DFT (LDA) gives CuPt-type In₀.₅Ga₀.₅P(11-20) surface (6.0 Å film) (remark: doubtful: it includes the strain energy of another functional's geometry) a surface energy of 0.87 J/m².